First-principles data

We ran r2SCAN + SOC on Ba2InSbS5 (space group Cmc21) and found that its S_undoped(900 K) with DOS scattering is -312 uV/K.
We ran HSE06 + SOC on CuAu-ordered CuInS2 (space group P-4m2) and found that its S_undoped(600 K) with DOS scattering is -927 uV/K and its S_undoped(900 K) with DOS scattering is -608 uV/K.
We ran r2SCAN + SOC on Au2O(SeO3)2 (space group Pba2) (remark: The undoped crystal's own electrons and holes change the coefficient by 10 μV/K or more up to 10¹⁸ per cm³ at 900 K, and the second set's often at heavier doping and lower temperature too. Those values hang on the gap, and on giving electrons and holes the same relaxation time. r2SCAN usually makes a gap too narrow. HSE06 gives these bands a gap of 3.03 eV; The holes are so heavy that they may hop rather than move in bands, which the calculation assumes) and found that its S_undoped(900 K) with DOS scattering is -943 uV/K.
We ran r2SCAN + SOC on MgSiAsP (space group Cc) and found that its S_undoped(900 K) with DOS scattering is -774 uV/K.